Computed values

orthorhombic Co1 Ir2 Ni1 O6 (space group Pmn2$_1$, no. 31); r²SCAN+U; cell volume V: 409.6 Å³; number of atoms in the cell: 40
monoclinic N1 Se1 (space group P2$_1$/c, no. 14); r²SCAN+D3(BJ); unit cell volume (8 atoms): 145.3 Å³